DFT results

formula  symmetry  system  method  remark  result
hexagonal KMo$_3$Te$_3$  P6$_3$/m  -  r2SCAN+rVV10  -  zz component of the K electric-field-gradient tensor in its principal axis system 0.42 ×10²¹ V/m²; EFG asymmetry parameter η at the K site 0.00; K quadrupolar coupling constant C$_Q$ (absolute value) 0.616 MHz; highest-frequency K NQR line 0.308 MHz; zz component of the Mo electric-field-gradient tensor in its principal axis system -6.88 ×10²¹ V/m²; EFG asymmetry parameter η at the Mo site 0.46
Ta (111)–monolayer MoS$_2$ interface  -  -  r2SCAN+rVV10  the sheet didn't stay whole  ideal work of separation (unrelaxed) 2.14 J/m^2; vertical distance between the monolayer and the surface 1.89 angstrom; work function Φ of the contact 3.89 eV; ΔE$_{vac}$ on adding the sheet 0.846 eV
tetragonal lithium zinc orthophosphate  I$\bar{4}$  -  DD-r2SCANH  -  calculated band gap 8.67 eV
monoclinic MgVCl$_4$  P2/m  -  r2SCAN+U+rVV10  -  effective hole mass for density of states calculations 24 mₑ; VB effective density of states at 300 K 2.9e+21 cm⁻³; valence-band separation E$_{v1}$ − E$_{v2}$ within the VBM spin channel 0.00 eV
tetragonal Fr$_2$YbF$_4$  I4/mmm  -  DFT-r2SCAN  -  unscreened Drude plasma frequency ħω_p 1.32 eV; smallest principal Drude plasma energy ħω_p 1.25 eV; lowest volume plasmon energy E$_p$ 0.83 eV; interband absorption onset energy 8.84 eV; width of the transparency window above the plasmon 8.00 eV; absorptance averaged over the solar spectrum in the opaque limit 90 %
trigonal BaSrAl$_2$Ge$_2$  P$\bar{3}$m1  -  DFT-r2SCAN  -  density of states at the Fermi energy 0.43 per eV per atom
tetragonal Mg$_2$CdZnO$_4$  P$\bar{4}$m2  uniaxial [001] strain of -1%  BLYP  -  ΔE vs. the undeformed cell 0.257 meV per atom; applied uniaxial stress (σ > 0 for tension) -0.528 GPa
monoclinic In$_2$Ga$_2$N$_3$As  Cm  -  DFT-PBEsol  -  near-Fermi-level density of states (DOS, window half-width ≈ 0.4 eV) 0.123 states/eV per atom; G$_H$ 44.12 GPa; Young's modulus (Voigt–Reuss–Hill average) 116.5 GPa; Poisson's ratio ν$_H$ in the Hill approximation 0.321; empirical-model Hv 6.662 GPa; longitudinal wave speed c$_L$ in a polycrystal 5.130 km/s
orthorhombic Zr$_3$Ti$_2$Co$_3$  Cmcm  -  DFT-r2SCAN  -  zirconium 4d density of states at the Fermi energy per eV per zirconium atom 0.94; titanium 3d density of states at the Fermi energy per eV per titanium atom 0.87; cobalt 3d density of states at the Fermi energy per eV per cobalt atom 0.51
hexagonal BaMo$_6$Se$_6$  P$\bar{6}$  -  DFT-r2SCAN  -  number of electrons in occupied 5p states per Ba atom 6.0; Ba 5p-band center vs. E$_F$ (occupied states) -14.43 eV; number of electrons in occupied 4d states per Mo atom 5.2; Mo 4d-band center vs. E$_F$ (occupied states) -3.19 eV; number of electrons in occupied 4p states per Se atom 4.6; Se 4p-band center vs. E$_F$ (occupied states) -3.97 eV
tetragonal Ba$_5$Sb$_3$F  I4/mcm  p-type conduction  HSE06 + SOC  -  maximum power factor divided by relaxation time at 300 K 3.2 ×10¹⁰ W/(m K² s); maximum power factor divided by relaxation time at 600 K 9.1 ×10¹⁰ W/(m K² s); maximum power factor divided by relaxation time at 900 K 14 ×10¹⁰ W/(m K² s)
tetragonal SrCu$_2$SiTe$_4$  I$\bar{4}$2m  -  HSE06+D3  -  ΔE$_f$ -0.53 eV atom⁻¹
NaV(HPO4)2  C2/c  -  r2SCAN+U  -  valence-band separation E$_{v1}$ − E$_{v2}$ within the VBM spin channel 0.00 eV
triclinic Sr$_2$MoWO$_6$  P$\bar{1}$  -  DFT-HSE06  -  volume 12.5 A^3/atom
K-phase YSiO$_2$N  C2/c  N on the Si site (N$_{Si}$), 8f (0.22, 0.46, 0.12), growth conditions giving the lowest defect formation energy  r2SCAN with HSE06 band edges  further charges may be stable; By its imaginary polar vibration the perfect crystal would distort at 0 K, and these numbers are for the undistorted form  ΔE$_f$(q = +1) with the Fermi energy at the VBM 5.25 eV; ΔE$_f$(q = 0) with the Fermi energy at the VBM 7.93 eV; ΔE$_f$(q = -1) with the Fermi energy at the VBM 10.08 eV; ΔE$_f$(q = -2) with the Fermi energy at the VBM 13.78 eV; ΔE$_f$(q = -3) with the Fermi energy at the VBM 17.44 eV
ZrSe3  P21/m  -  r2SCAN+rVV10 with HSE06 band edges  -  p-type doping limit above the VBM -0.82 eV; depth of the n-type pinning level below E$_C$ -0.94 eV